1. Ga3Sn5F19 (I4cm, No. 108): r²SCAN closest Ga–F contact distance 1.83 angstrom, closest Sn–F contact distance 2.16 angstrom
2. Sr(BF4)Br (Pmn2_1, No. 31): r²SCAN closest B–F contact distance 1.39 angstrom, closest Sr–F contact distance 2.49 angstrom, closest Sr–Br contact distance 3.10 angstrom
3. InAlMoO6 (P4_2nm, No. 102): r²SCAN closest Mo–O contact distance 1.88 angstrom, closest Al–O contact distance 1.90 angstrom, closest In–O contact distance 2.11 angstrom
4. TlBi2NpO8 (C2/m): r²SCAN closest Np–O contact distance 1.88 angstrom, closest Tl–O contact distance 2.02 angstrom, closest Bi–O contact distance 2.13 angstrom
5. WFeRuIr (Pmmm): r²SCAN closest Fe–Ir contact distance 2.65 angstrom, closest W–Ru contact distance 2.65 angstrom
6. YCuGe3 (P2/m): r²SCAN closest Cu–Ge contact distance 2.33 angstrom, closest Y–Ge contact distance 3.05 angstrom
7. Ni5ZnAl4 (P4/mmm, No. 123): r²SCAN closest Ni–Al contact distance 2.45 angstrom, closest Ni–Zn contact distance 2.49 angstrom
8. Rb2NbO2F3 (Pnma, No. 62): r²SCAN closest Nb–O contact distance 1.77 angstrom, closest Nb–F contact distance 2.02 angstrom, closest Rb–F contact distance 2.84 angstrom
9. In4Ga3Sn (Pc, No. 7): r²SCAN first-neighbor distance r(Ga–Ga) 2.62 angstrom, closest In–Ga contact distance 2.85 angstrom, closest Ga–Sn contact distance 2.94 angstrom
10. Rb3BiSc2Se6 (C2/m, No. 12): r2SCAN+rVV10 closest Sc–Se contact distance 2.75 angstrom, closest Bi–Se contact distance 2.92 angstrom, closest Rb–Se contact distance 3.30 angstrom
11. ScPdPtAu (I-4m2, No. 119): r²SCAN closest Pd–Au contact distance 2.84 angstrom, closest Sc–Pd contact distance 2.84 angstrom, closest Sc–Pt contact distance 2.84 angstrom
12. Zr9VO20 (P1, No. 1): r2SCAN+U closest V–O contact distance 1.84 angstrom, closest Zr–O contact distance 1.98 angstrom
13. BaAg4Ga2 (Cmmm): r²SCAN closest Ag–Ga contact distance 2.67 angstrom, closest Ba–Ag contact distance 3.50 angstrom
14. Ra2NpCmO6 (C2/m, No. 12): r²SCAN closest Np–O contact distance 2.14 angstrom, dNN(Cm–O) 2.33 angstrom, closest Ra–O contact distance 2.80 angstrom
15. Fe4CoIr7 (P-3m1, No. 164): r²SCAN closest Co–Ir contact distance 2.60 angstrom, closest Fe–Ir contact distance 2.61 angstrom
16. Ba6PS4 (Cmcm, No. 63): r2SCAN+rVV10 closest Ba–S contact distance 3.13 angstrom, closest Ba–P contact distance 3.26 angstrom
17. GdV2O4 (C2, No. 5): r2SCAN+U closest V–O contact distance 2.04 angstrom, closest Gd–O contact distance 2.24 angstrom
18. Ca2Ir3Al9 (C2/c, No. 15): r²SCAN closest Ir–Al contact distance 2.55 angstrom, closest Ca–Al contact distance 3.05 angstrom
19. ZrNbAs (Pmmn, No. 59): r²SCAN first-neighbor distance r(Nb–Nb) 2.73 angstrom, closest Nb–As contact distance 2.74 angstrom, closest Zr–As contact distance 2.78 angstrom
20. Sr3Sc4O9 (R3, No. 146): r²SCAN closest Sc–O contact distance 2.05 angstrom, closest Sr–O contact distance 2.50 angstrom
21. Y2AuIn3 (Pmm2): r²SCAN closest Au–In contact distance 2.73 angstrom, first-neighbor distance r(In–In) 2.82 angstrom, closest Y–In contact distance 3.21 angstrom, closest Y–Au contact distance 3.22 angstrom
22. Rb4ThO4 (C2/m, No. 12): r²SCAN closest Th–O contact distance 2.29 angstrom, closest Rb–O contact distance 2.67 angstrom
23. Y2CoMnO6 (P2_1/c, No. 14): r2SCAN+U closest Mn–O contact distance 1.91 angstrom, closest Co–O contact distance 2.04 angstrom, closest Y–O contact distance 2.24 angstrom
24. La2ScPd4Sn3 (P-4m2): r²SCAN closest Pd–Sn contact distance 2.60 angstrom, closest Sc–Pd contact distance 2.71 angstrom, closest La–Pd contact distance 3.42 angstrom